Calculated properties

SnFeRuZr [P-43m] | DFT-PBEsol | unit cell volume: 248.5 Å³ | number of atoms in the cell: 16 | volume per atom: 15.53 Å³
PbHg8 [I4/mmm] | r²SCAN+rVV10 | cell volume: 445.7 Å³ | number of formula units Z: 2
full-Heusler Co2MnSb | DFT-PBEsol | volume of the conventional unit cell (16 atoms): 208.4 Å³
HfWO5 [Amm2] | DFT (LDA) | unit cell volume: 192.7 Å³ | number of atoms in the cell: 14 | volume per atom: 13.76 Å³
WMg3N4 [Pmc2_1] | r²SCAN+rVV10 | volume of the unit cell: 410.2 Å³ | number of formula units Z: 4
SbAlNP [R3m] | DFT-r2SCAN | cell volume (hexagonal axes): 220.7 Å³ | number of formula units Z: 3
Rh11Fe8 [I4/mmm] | DFT-r2SCAN | unit cell volume (Z = 2): 516.4 Å³
AgMn2Ta3 [P4/mmm] | DFT-r2SCAN | cell volume V: 92.06 Å³ | number of atoms in the cell: 6 | volume per atom: 15.34 Å³
TaNb4Mn4P4 [I4/m] | DFT-r2SCAN | unit cell volume: 357.5 Å³ | number of atoms in the cell: 26
Ca3BN3 [P4/mmm] | DFT-r2SCAN | unit-cell volume (Z = 1): 102.1 Å³
Li4Rb2O3 [I4/mmm] | optB86b-vdW | conventional cell volume (Z = 2): 233.8 Å³ | volume per atom: 12.99 Å³
MoVNb2 [Fm-3m] | DFT-PBEsol | unit cell volume (Z = 4): 253.0 Å³
IrW [P4/mmm] | DFT-PBE | unit cell volume (2 atoms): 30.34 Å³
Ba2Ir2CoRhB4 [C222] | HSEsol | unit cell volume: 331.9 Å³ | number of atoms in the cell: 20 | volume per atom: 16.60 Å³
Y2TeI2 [R-3m] | r²SCAN+rVV10 | unit cell volume (hexagonal axes): 510.0 Å³ | number of atoms in the cell: 15
YTh2N3 [P-3m1] | DFT-r2SCAN | conventional cell volume: 98.70 Å³ | number of atoms in the cell: 6